Simulation summary

Formula	Space group	Case	Theory	Remark	Result
Na2PdSe2	Cmc21	-	r2SCAN + SOC	The undoped crystal's own electrons and holes change the coefficient by 10 μV/K or more up to 10¹⁹ per cm³ at 900 K, and the second set's often at heavier doping and lower temperature too. Those values, of which some even have their sign reversed, hang on the gap, and on giving electrons and holes the same relaxation time. r2SCAN usually makes a gap too narrow. HSE06 gives these bands a gap of 1.54 eV	undoped conductivity over relaxation time (600 K) 0.0021 ×10¹⁸ per Ω m s; undoped conductivity over relaxation time (900 K) 0.074 ×10¹⁸ per Ω m s
NiGdCsO3	Cmcm	-	r2SCAN+U shifted to the HSE06 gap	-	onset of direct absorption at 1 per μm 3.62 eV; calculated onset above band gap 0.15 eV; onset of direct absorption at 10 per μm 5.04 eV; direct absorption at 589 nm 0.00 per μm; efficiency of an ideal solar cell 0.5 μm thick by direct absorption 0.8 %
In2S3	P61	absolute temperature 600 K	r2SCAN+rVV10	-	lattice thermal conductivity (a) 1.0 W/(m K); lattice thermal conductivity (b) 1.0 W/(m K); lattice thermal conductivity (c) 1.3 W/(m K)
Al3ZnTi2	Cmmm	-	r²SCAN	-	formation energy -0.43 eV per atom
beta-AlLi	-	-	r2SCAN + SOC	The undoped crystal's own electrons and holes change the coefficient by 10 μV/K or more up to 10²⁰ per cm³ at 300 K, up to 10²¹ at 600 K and up to 10²¹ at 900 K, and the second set's often at heavier doping and lower temperature too. Those values, of which some even have their sign reversed, hang on the overlap, and on giving electrons and holes the same relaxation time. r2SCAN can close a real gap. HSE06 gives these bands no gap	undoped conductivity over relaxation time (300 K) 140 ×10¹⁸ per Ω m s; undoped conductivity over relaxation time (600 K) 140 ×10¹⁸ per Ω m s; undoped conductivity over relaxation time (900 K) 160 ×10¹⁸ per Ω m s
Ru4Gd3Si12	Cmce	-	r²SCAN	-	electrons per atom (filled shells, Si 3p) 2.7; band centre from the Fermi level (filled shells, Si 3p) -4.50 eV
TiOCl	Pmmn	-	PBE0	-	elastic constant C33 2.6 GPa; elastic constant C44 0.6 GPa; elastic constant C66 48.4 GPa
Y3ZnCu2	P4/mmm	-	optB88-vdW	-	volume 21.3 Å³ per atom
SnCo3Fe2	P-3m1	-	r²SCAN	-	bulk modulus 184 GPa
BeK4As2	R-3m	-	r2SCAN+rVV10	-	formation energy -0.55 eV per atom
InAgGeTe4	I-4	substitutional Al impurity at the Ge site (Al_Ge), under the most favorable growth conditions for the defect	r2SCAN+rVV10 with HSE06 band edges	-	formation energy with Fermi level in mid gap 0.05 eV
Ti2NaKTe4	P2/c	double counting: fixed, bands: r2scan, kelvin: 600	r2SCAN+DMFT at 600 K with a fixed double counting	-	magnetic ions' share of the states at the poorer edge of the gap by DMFT, taken as 0 if there is no gap or a wide band sets it 0.00 %
AlIn4PAs4	Imm2	external pressure of 3 GPa	HSE	-	longest distance from In to its first shell of neighbours 2.599 Å; change in volume -4.202 %
single-layer SnSe on a W (110) electrode	-	-	r2SCAN+rVV10	the sheet didn't stay whole	unrelaxed work of separation 3.58 J/m²; work function of the contact 4.97 eV; change of vacuum level on adding the sheet 0.209 eV
GaCaLiN2	P21/c	p-type conduction	r2SCAN + SOC	-	highest power factor over relaxation time (300 K) 17 ×10¹⁰ W/(m K² s); highest power factor over relaxation time (600 K) 44 ×10¹⁰ W/(m K² s); highest power factor over relaxation time (900 K) 65 ×10¹⁰ W/(m K² s)
ZnMnAgAsTe4	I-4	cell parameters taken from AgLiMnAsTe4	HSE	-	largest spin moment on one atom 4.453 μB
Sr12Si3GeO4	Pm	under uniaxial strain of +1.5% in the [001] direction	GGA-PBEsol	-	volume 25.2 Å³ per atom
AlAgPd6	P4/mmm	-	r²SCAN	-	resistivity times mean free path along worst axis 8.93 ×10⁻¹⁶ Ω m²
monoclinic Cu2GeS3 (010) grown on SiC (110) (F-43m)	-	-	r2SCAN+rVV10	-	work of separation 2.00 J/m²; shortest distance across 1.83 Å; interface dipole 0.229 eV
GaPd6Ca2	C2/m	under uniaxial strain of -1% in the [100] direction	HSE	-	density of states within about 0.2 eV of the Fermi level 0.242 states/eV per atom; energy relative to the unstrained cell 0.535 meV/atom; uniaxial stress, positive in tension -0.940 GPa
moganite (SiO2)	-	-	r2SCAN with HSE06 band edges	only lower bounds	p type limit above valence band 0.26 eV
CuClI	P-1	under uniaxial strain of +1.5% in the [100] direction	PBEsol+DMFT	-	largest lasting moment of a d shell in the paramagnet 0.015 μB; largest instantaneous moment of a d shell 0.303 μB; mass enhancement of the quasiparticles 1.003
K4GeP4S12	C2/c	-	GGA-PBEsol	-	formation energy -0.68 eV per atom
monoclinic CrCl3	-	-	r2SCAN+U+rVV10	-	elastic constant (C44) 5.9 GPa; elastic constant (C55) 5.9 GPa; elastic constant (C66) 26.7 GPa; elastic constant (C15) 0.3 GPa; elastic constant (C25) -1.0 GPa; elastic constant (C35) -0.4 GPa